Formula & Symmetry & Case & Theory & Result \\
\hline
CrO$_{3}$Rb$_{2}$ & C2/c, No. 15 & - & r2SCAN+U & effective mass of electrons 8.80 m_e \\
CsMnTe$_{3}$Y & Cmcm, No. 63 & - & r2SCAN+rVV10 & main component V$_{zz}$ of the EFG tensor at Cs 3.64 ×10²¹ V/m²; quadrupole asymmetry parameter for cesium 0.36; magnitude of the Cs quadrupole coupling constant 0.302 MHz; Cs NQR frequency ν$_{NQR}$ (highest line) 0.064 MHz; main component V$_{zz}$ of the EFG tensor at Y 2.60 ×10²¹ V/m²; quadrupole asymmetry parameter for yttrium 0.02 \\
B$_{2}$HfO$_{6}$Sn & P-1, No. 2 & temperature: 300 & Boltzmann equation in r2SCAN & Tr(κ$_{L}$)/3 at room temperature from DFT (r2SCAN) and the Boltzmann transport equation 2.06 W m⁻¹ K⁻¹; 300 K lattice thermal conductivity (LTC) in the lowest-κ direction from r2SCAN Boltzmann transport calculations 1.31 W m⁻¹ K⁻¹; highest-to-lowest directional ratio of lattice thermal conductivity κ$_{l}$ at room temperature obtained by solving the BTE with r2SCAN force constants 2.09; mode-averaged phonon linewidth normalized by frequency at room temperature with the r2SCAN meta-GGA 3.7 %; coherence fraction κ$_{C}$/(κ$_{P}$ + κ$_{C}$) at room temperature from r2SCAN BTE calculations 21.03 % \\
Au2MoO4 & P4/nbm & - & r2SCAN & crystallographic density D$_{x}$ 8.59 g cm⁻³; energy relative to competing phases 133 meV/atom; cohesive energy E$_{c}$ 4.49 eV atom⁻¹ \\
Cd$_{4}$NaP$_{3}$ & R-3m, No. 166 & - & HSE06 with spin–orbit coupling & intrinsic conductivity per unit relaxation time (σ/τ) at T = 600 K 0.0058 ×10¹⁸ per Ω m s; intrinsic conductivity per unit relaxation time (σ/τ) at T = 900 K 0.090 ×10¹⁸ per Ω m s \\
In$_{3}$Sb$_{3}$Ti$_{10}$ & P-62m, No. 189 & - & r2SCAN & real part of the dielectric constant at a wavelength of 633 nm -3.1; absorptive part ε$_{2}$ of the complex permittivity for 633 nm light 19 \\
IrNbRu$_{2}$ & P4/mmm, No. 123 & Mössbauer hyperfine parameters of 193Ir & r2SCAN & Ir isomer shift relative to Ir metal 1.32 mm/s \\
Pb$_{2}$Sb$_{2}$O$_{7}$ (Naples yellow) & Imma, No. 74 & - & MACE-MPA-0 (machine-learned potential) & enthalpy of formation -1.53 eV atom⁻¹ \\
K$_{3}$Nb$_{2}$Se$_{11}$ & P2$_{1}$/c, No. 14 & - & r2SCAN+rVV10 & average partial charge on potassium by Bader partitioning 0.83 e; average partial charge on niobium by Bader partitioning 1.71 e; average partial charge on selenium by Bader partitioning -0.54 e \\
W2Cr4Al3C3 & C2/c & - & r2SCAN & average Bader volume of W 17.0 Å3; average Bader volume of Cr 11.0 Å3; average Bader volume of Al 12.3 Å3; average Bader volume of C 9.4 Å3 \\
F$_{7}$HfPu & P2$_{1}$, No. 4 & - & r2SCAN & net spin moment 0.56 μB per atom \\
Ge$_{2}$PtY$_{3}$ & Pnma, No. 62 & - & r2SCAN & average partial charge on yttrium by Bader partitioning 1.63 e; average partial charge on platinum by Bader partitioning -1.79 e; average partial charge on germanium by Bader partitioning -1.55 e \\